First-principles data

[DFT-r2SCAN] Li4Zn3Si2O8(O2) (C2221, no. 20): volume of the conventional unit cell = 792.7 Å³, number of formula units Z = 4
[r²SCAN+rVV10] Ac5Sn3O (P63/mcm, no. 193): volume of the conventional unit cell (Z = 2) = 583.0 Å³, volume per atom = 32.39 Å³
[EAM (force field)] Ti3MoCuNi (I4/mmm, no. 139): volume of the conventional unit cell = 365.6 Å³, number of atoms in the cell = 24, volume per atom = 15.23 Å³
[HSE06+D3] Mo2TcO8 (C2/m, no. 12): volume of the conventional unit cell = 301.2 Å³, number of atoms in the cell = 22, volume per atom = 13.69 Å³